Computed values

AgZn2AlTe4 (I-42m, #121), Zn on the Ag site by DFT-HSE06 -> transition level above valence band (+1/0) 2.06 eV, transition level below conduction band (+1/0) 0.02 eV
Cd2ZnTe3 (Cc, #9), Sm at the Cd position, crystallographic site 4a located at 0, 0.08, 0 by r2SCAN+rVV10 with HSE06 band edges (remark: 4f levels left out) -> transition level above valence band (+1/0) 1.75 eV, transition level below conduction band (+1/0) 0.01 eV
C16H13ClO2S (P-1, #2), Cl-site vacancy by DFT-HSE06 -> transition level above valence band (0/-1) 3.25 eV, transition level below conduction band (0/-1) 0.23 eV
La2SnS5 (Pbam, #55), Sb at the Sn position by DD-RSH-CAM -> transition level above valence band (+1/0) 0.50 eV, transition level below conduction band (+1/0) 0.14 eV, transition level above valence band (0/-1) 0.58 eV, transition level below conduction band (0/-1) 0.07 eV
AgMg2InTe4 (I-42m, #121), H interstitial defect by r2SCAN+rVV10 with HSE06 band edges -> transition level above valence band (+1/-1) 1.18 eV, transition level below conduction band (+1/-1) 0.88 eV
CdZn7Se8 (F-43m), F on Se's site, site 16e at 0.87 0.87 0.87 by DFT-HSE06 -> transition level above valence band (+1/-1) 1.94 eV, transition level below conduction band (+1/-1) 0.28 eV
Bi3InMo2O12 (C2/c), Pb on Bi's site, site 4e at 0 0.16 0.25 by DD-RSH-CAM -> transition level above valence band (+1/0) 1.09 eV, transition level below conduction band (+1/0) 3.62 eV, transition level above valence band (0/-1) 1.21 eV, transition level below conduction band (0/-1) 3.50 eV
YPS4 (I41/acd, #142), native S interstitial by r2SCAN with HSE06 band edges (remark: further charges may be stable) -> transition level above valence band (+2/0) 0.88 eV, transition level below conduction band (+2/0) 2.33 eV, transition level above valence band (0/-2) 2.50 eV, transition level below conduction band (0/-2) 0.70 eV
Ag2SnSeS2 (Cmc21, #36), Se-site vacancy by DD-RSH-CAM (remark: further charges may be stable) -> transition level above valence band (0/-1) 1.07 eV, transition level below conduction band (0/-1) 0.28 eV
cubic BaF2 (Fm-3m), interstitial H by r2SCAN with HSE06 band edges -> transition level above valence band (+1/-1) 5.61 eV, transition level below conduction band (+1/-1) 3.16 eV
K4GeSe4 (P-43n, #218), native Se interstitial by r2SCAN+rVV10 with HSE06 band edges -> transition level above valence band (+2/+1) 0.44 eV, transition level below conduction band (+2/+1) 2.79 eV, transition level above valence band (+1/0) 0.70 eV, transition level below conduction band (+1/0) 2.54 eV, transition level above valence band (0/-2) 2.96 eV, transition level below conduction band (0/-2) 0.28 eV
cubic Y2O3 (Ia-3, #206), Al-F pair (Al(Y)–F(O)) by PBE0 -> transition level above valence band (+2/+1) 1.02 eV, transition level above valence band (+1/0) 5.38 eV, transition level above valence band (0/-1) 5.42 eV
LuNbO4 (P2/c, #13), native Nb interstitial by DD-RSH-CAM -> transition level above valence band (+2/+1) 3.84 eV, transition level below conduction band (+2/+1) 2.18 eV, transition level above valence band (+1/0) 4.29 eV, transition level below conduction band (+1/0) 1.72 eV, transition level above valence band (0/-1) 4.93 eV, transition level below conduction band (0/-1) 1.08 eV
α-Mg2C3, B at the C position, crystallographic site 2a located at 0, 0, 0 by r2SCAN with HSE06 band edges (remark: further charges may be stable) -> transition level above valence band (0/-1) 0.81 eV, transition level below conduction band (0/-1) 1.61 eV
GaN, S-Sn pair (S(N)–Sn(Ga)) by DFT-r2SCAN -> transition level above valence band (+2/+1) 2.40 eV
2H-WS2, vacancy-H pair (V(W)–H(i)) by DFT-r2SCAN (remark: v_W–H_i(-3) may not be converged; at or just beyond a band edge in HSE06) -> transition level above valence band (-2/-3) 1.22 eV